Formula  Functional  Remark  Result
Au(110) deposited on MnBi(10-10)  r2SCAN+rVV10  -  W_sep 1.80 J/m²; shortest nearest-neighbour distance across the interface 2.65 Å; Φ(Au) − Φ(MnBi) 0.490 eV
Si2N2O(010) deposited on Ba2SnO4(001)  r2SCAN+rVV10  -  W_sep 1.64 J/m²; shortest nearest-neighbour distance across the interface 1.63 Å; interface dipole potential step ΔV 3.84 eV
Sr3SiO(001) deposited on BAs(110)  r2SCAN+rVV10  -  W_sep 1.04 J/m²; shortest nearest-neighbour distance across the interface 3.02 Å
InPO4(011) deposited on MgSe(100)  r2SCAN+rVV10  -  W_sep 0.997 J/m²; shortest nearest-neighbour distance across the interface 1.94 Å; interface dipole potential step ΔV 1.38 eV
bilayer Mg3Si4O10(OH)2  r2SCAN+rVV10  -  work of separation W_sep 0.248 J/m²; interfacial shear stiffness 21.9 GPa/nm; van der Waals gap (nucleus to nucleus) 2.67 Å
Ti3Ge(110) deposited on ZnTe(110)  r2SCAN+rVV10  this method failed a lab check: work of separation  W_sep 1.51 J/m²